DFT results

Q: What does r2SCAN meta-GGA give for K2SnO2 (P212121)?
A: The highest polar longitudinal frequency is 624 cm-1.

Task: estimate the r2SCAN and PBEsol+U result for Ag2CrS2F (P-3m1, trigonal).
Answer: highest polar longitudinal frequency 342 cm-1

Task: estimate the r2SCAN meta-GGA result for RbCO2N4 (C2/c, monoclinic).
Answer: highest polar longitudinal frequency 1470 cm-1

Task: estimate the r2SCAN meta-GGA result for BaAu2(SO4)4 (C2/m, monoclinic).
Answer: highest polar longitudinal frequency 1341 cm-1

Q: What does r2SCAN and HSE06 give for FeTh2Se5 (C2/c)?
A: The highest polar longitudinal frequency is 228 cm-1.

Task: estimate the r2SCAN meta-GGA result for La3SbO7 (Cmcm, orthorhombic).
Answer: highest polar longitudinal frequency 691 cm-1

Q: What does r2SCAN meta-GGA give for AlGeP (P3m1)?
A: The highest polar longitudinal frequency is 473 cm-1.

Task: estimate the r2SCAN meta-GGA result for BaPbGeO4 (P2_12_12_1, orthorhombic).
Answer: highest polar longitudinal frequency 790 cm-1